DFT results

Formula  Symmetry  Theory  Result
C16H22CuN4O10  No. 2  r²SCAN+rVV10  [1−10]-direction electron mass 49 m_0
SrPdF6 (strontium palladium fluoride)  No. 148  r²SCAN  effective mass of electrons in the (001) plane 5.9 m_0; effective mass of electrons along the crystallographic c axis 2.4 m_0
C20H17NO8S2  No. 1  r²SCAN+rVV10  effective electron mass along a direction 2° from [010] 9.5 m_0
AgMnF4·4H2O  No. 11  r²SCAN+U+rVV10  electron effective mass along b 2.6 m_0; conduction-band effective mass at 2° from the a axis 5.8 m_0; electron effective mass at 2° from the normal to the ab plane 15 m_0
LiTl3V2Cl9 (lithium thallium vanadium chloride)  No. 12  r²SCAN+U  effective mass of electrons along the crystallographic c axis 9.1 m_0
CsLaHgTe3 (cesium lanthanum mercury telluride)  No. 63  r²SCAN+rVV10  electron effective mass along [100] 0.21 m_0; effective mass of electrons along the crystallographic c axis 0.30 m_0; electron effective mass along b 0.52 m_0
CuZnO3H3Cl  No. 11  r²SCAN+rVV10  electron effective mass along b 4.0 m_0; electron effective mass at 20° from the normal to the bc plane 48 m_0
C2H4K2N8O2  No. 14  r²SCAN+rVV10  electron effective mass along [100] 7.2 m_0; electron effective mass along b 19 m_0; me* (⊥ ab) 30 m_0
CrNiSbO6  No. 102  r²SCAN+U  effective mass of electrons in the (001) plane 2.3 m_0; effective mass of electrons along the crystallographic c axis 31 m_0
ZnCoPO5H  No. 2  r²SCAN+U  electron effective mass along an axis tilted 18 degrees from [011] 50 m_0
Mg2TaMoO6 (magnesium tantalum molybdenum oxide)  No. 11  r²SCAN+U  electron effective mass along an axis tilted 6 degrees from [101] 0.89 m_0; electron effective mass along an axis tilted 8 degrees from [10−1] 1.7 m_0; electron effective mass along b 2.2 m_0
Ca2MnBr6  C2/m  r²SCAN+U+rVV10  electron effective mass along b 0.66 m_0
ThKSb2Se6  No. 14  r²SCAN+rVV10  electron effective mass at 14° from the normal to the bc plane 0.19 m_0; conduction-band effective mass at 14° from the c axis 1.3 m_0; electron effective mass along b 11 m_0
Rb2EuMgSb2 (rubidium europium magnesium antimonide)  No. 115  r²SCAN+rVV10  effective mass of electrons in the (001) plane 0.29 m_0; effective mass of electrons along the crystallographic c axis 0.39 m_0
CH10BN3  No. 141  r²SCAN+rVV10  effective mass of electrons in the (001) plane 2.6 m_0
C16H14N2O  No. 11  r²SCAN+rVV10  electron effective mass along [100] 3.0 m_0; electron effective mass along b 4.5 m_0